{"compound": "monoclinic RuAsTe", "space_group": "P2₁/c", "method": "r2SCAN shifted to the HSE06 gap", "refractive index at 589 nm (along b)": 4.86, "refractive index at 589 nm (at 46° from a)": 4.94, "refractive index at 589 nm (at 22° from c)": 5.45}
{"compound": "monoclinic RbK₃In₂Br₆", "space_group": "C2/m", "method": "r2SCAN+rVV10 shifted to the HSE06 gap", "refractive index at 589 nm (along b)": 1.90, "refractive index at 589 nm (at 46° from c)": 1.91, "refractive index at 589 nm (at 32° from a)": 1.91}
{"compound": "monoclinic Li₃Mn₂TaS₆", "space_group": "C2/m", "method": "r2SCAN shifted to the HSE06 gap", "refractive index at 589 nm (along a)": 3.29, "refractive index at 589 nm (perpendicular to the ab plane)": 3.08, "refractive index at 589 nm (along b)": 3.72}
{"compound": "triclinic Y₂S₆O₂₁", "space_group": "P1̄", "method": "r2SCAN shifted to the HSE06 gap", "refractive index at 589 nm (at 34° from a)": 1.64, "refractive index at 589 nm (at 28° from c)": 1.64, "refractive index at 589 nm (at 17° from b)": 1.66}